DFT results

[r2SCAN meta-GGA] Sc5AuAl4 (P4/mmm): scandium 3d density of states at the Fermi energy per eV per scandium atom = 0.68, gold 5d density of states at the Fermi energy per eV per gold atom = 0.17, aluminum 3p density of states at the Fermi energy per eV per aluminum atom = 0.16
[r²SCAN with HSE06 band edges] GaN, Ag interstitial (Ag_i), in the growth limit that most favours this defect (remark: further charges may be stable): defect formation energy ΔH_D,q (q = +1, E_F = E_V) = 5.20 eV, defect formation energy ΔH_D,q (q = 0, E_F = E_V) = 8.37 eV
[r²SCAN+rVV10] Nb2S2IBr (No. 44): electron occupation of the 4d subshell per niobium atom = 4.1, DOS-weighted average of E − E_VBM over occupied Nb 4d states = -2.90 eV, electron occupation of the 3p subshell per sulfur atom = 4.3, DOS-weighted average of E − E_VBM over occupied S 3p states = -3.71 eV, electron occupation of the 5p subshell per iodine atom = 5.2, DOS-weighted average of E − E_VBM over occupied I 5p states = -3.20 eV
[vdW-DF3-opt1] Sr2GeO4 (No. 11): average volume per atom = 15.4 A^3/atom
[r²SCAN+rVV10] Sb2Te(0001) [P-3m1]/LiPd(0001) [P-6m2] interface: work of separation W_sep = 1.47 J m⁻², shortest nearest-neighbor distance across the interface = 2.58 angstrom, contact potential across the interface = -1.18 eV
[r2SCAN meta-GGA] Mn2C (Pnnm), (210) surface: work function = 4.15 eV
[r2SCAN meta-GGA] CaLa5Ga6 (Cmmm): average volume per atom = 26.4 A^3/atom
[DFT (PBEsol)] BaNbBiO6 (No. 149): CBM effective mass = 0.50 m0
[DFT-LDA] TiTaPtAl3 (No. 38): average volume per atom = 15.0 A^3/atom
[DFT (PBEsol)] Pt9Pd2Sb (No. 123), neutral Pd vacancy (V_Pd), pure-element reservoirs, 24-atom supercell: energy of formation = 0.94 eV
[r²SCAN+rVV10] Sr3Te2Se (No. 164), 600 K: wavenumber below which vibrational modes carry 50% of the heat current = 56 cm-1, wavenumber below which vibrational modes carry 90% of the heat current = 104 cm-1
[r2SCAN meta-GGA] Co2RhIr2 (No. 164): EFG tensor eigenvalue V_zz for Co = -2.54 ×10²¹ V/m², EFG asymmetry parameter η at the Co site = 0.00, Co quadrupolar coupling magnitude = 25.8 MHz, highest pure quadrupole resonance frequency of cobalt = 5.53 MHz, EFG asymmetry parameter η at the Rh site = 0.00
[r²SCAN+rVV10] BiSb4S8 (No. 216): net magnetic moment μ = 0.00 Bohr magnetons per atom
[r²SCAN with HSE06 band edges] V2Te2O9 (No. 14), native Te interstitial (Te_i), in the growth limit that most favours this defect: defect formation energy with E_F halfway between the VBM and CBM = 0.96 eV
[rev-vdW-DF2] Sb3Ga3N5As (No. 156), (0001) biaxial strain, ε = +1%: average volume per atom = 17.8 A^3/atom
[r²SCAN with spin–orbit coupling] BaNpO4(OH)·H2O (No. 2), hole transport (remark: The undoped crystal's own electrons and holes change the coefficient by 10 μV/K or more up to 10¹⁸ per cm³ at 900 K, and the second set's often at heavier doping and lower temperature too. Those values hang on the gap, and on giving electrons and holes the same relaxation time. r2SCAN usually makes a gap too narrow. HSE06 gives these bands a gap of 3.18 eV; The holes are so heavy that they may hop rather than move in bands, which the calculation assumes): Seebeck coefficient (1e+18 cm⁻³ doping, 900 K) = 744 μV K⁻¹, Seebeck coefficient (1e+19 cm⁻³ doping, 900 K) = 570 μV K⁻¹, Seebeck coefficient (1e+20 cm⁻³ doping, 900 K) = 372 μV K⁻¹, Seebeck coefficient (1e+21 cm⁻³ doping, 900 K) = 172 μV K⁻¹
[DFT (PBEsol)] ScMnFe4 (No. 216), neutral Mn vacancy (V_Mn), pure-element reservoirs, 24-atom supercell: energy of formation = 2.58 eV
[r²SCAN and r²SCAN+rVV10] SrHgGeSe4 (No. 40): total (electronic + ionic) dielectric constant = 13.7
[r2SCAN meta-GGA] Ba3Sc4O9 (No. 148): average volume per atom = 14.4 A^3/atom
[DFT (PBEsol)] CePd2Al7In (Cm): mean Al–neighbor distance (7 nearest neighbors) = 2.729 angstrom, mean In–neighbor distance (7 nearest neighbors) = 2.780 angstrom
[r²SCAN shifted to the HSE06 gap] WCr2Si6 (No. 21): static refractive index n(0) = 4.68, electronic contribution to the dielectric constant = 21.9, n at 589 nm = 6.28, zero-frequency electronic birefringence Δn(0) = 0.255, Δn at 589 nm = 1.801, direct absorption onset at α = 1 μm⁻¹ = 1.55 eV
[r²SCAN+U shifted to the HSE06 gap] SrNiTi(PO4)3 (No. 146): static refractive index n(0) = 2.62, electronic contribution to the dielectric constant = 6.85, n at 589 nm = 1.02, zero-frequency electronic birefringence Δn(0) = 0.119, Δn at 589 nm = 0.028, direct absorption onset at α = 1 μm⁻¹ = 1.10 eV
[r2SCAN meta-GGA] Ag5(BF4)2F4 (P-1): conduction-band density-of-states effective mass = 19 m0, effective density of states in the conduction band at 300 K = 2.1e+21 per cm³, spacing of the two lowest conduction bands in the spin channel of the CBM = 1.62 eV, hole effective mass m_p* = 15 m0, m_dh* = 9.8 m0, 300 K effective density of valence-band states N_V = 7.7e+20 per cm³
[r2SCAN meta-GGA] K3Tm(PO4)2 (No. 11), 300 K: phonon thermal conductivity (κ_ph) = 1.3 W/(m·K), isotope-pure lattice thermal conductivity (LTC) = 1.3 W/(m·K), phonon thermal conductivity κ_ph in grains of size 100 nm = 1.2 W/(m·K), lattice thermal diffusivity = 0.60 mm²/s, C_V/V = 2.20 MJ/(m³ K)
[r²SCAN shifted to the HSE06 gap] Rh2S3 (Pbcn): calculated offset of the absorption onset above the band gap = 0.43 eV, direct absorption onset at α = 10 μm⁻¹ = 1.86 eV, linear absorption coefficient (direct transitions, 589 nm) = 24 per μm, limiting efficiency of a 0.5-micrometre-thick solar cell based on the direct absorption spectrum = 22.4 %
[r²SCAN+rVV10] Tl4Nd3TmS8 (No. 166): DOS-weighted average of E − E_VBM over occupied S 3p states = -2.49 eV
[r2SCAN meta-GGA] YB6(1 1 0) (No. 221), half a plane of YB2 termination above 2 B: outward shift δz of outer Y atoms with respect to mid-slab = -0.41 angstrom, outward shift δz of outer B atoms with respect to mid-slab = -0.05 angstrom
[DFT (PBEsol)] NaLi2Sb (No. 225): mean κ_lat (T = 300 K) = 3.878 W/(m·K), isotropic average of the lattice thermal conductivity tensor at 300 K in the absence of isotopic disorder = 3.987 W/(m·K)
[r2SCAN meta-GGA] TlNbO4(0 1 0) (No. 13): E_vac − E_VBM = 7.17 eV
[the study of a defect in HSE06 (with r²SCAN's lattice and size correction)] BiSc3S6 (No. 11), Sr-for-Bi substitution (Sr_Bi): donor ionisation energy E_C − E_D calculated with HSE06 = 1.91 eV, HSE06 defect acceptor level above the VBM = 0.50 eV, HSE06 depth of the defect's deepest level from the nearer band edge = 0.50 eV
[r²SCAN with spin–orbit coupling] FePd3 (R-3m): total spin magnetisation (μ₀M_spin) = 0.82 T [experiment: FePd3 (Cu3Au type (L1_2), Pm-3m): saturation moment per atom = 0.975 μB]
[r2SCAN meta-GGA] InGaAl2P4 (Pmm2): unit-cell edge length a = 3.939 angstrom, b = 7.903 angstrom, cell parameter along the c axis = 5.563 angstrom, mass density = 3.475 g/cc, mean nearest-neighbour (NN) spacing = 2.388 angstrom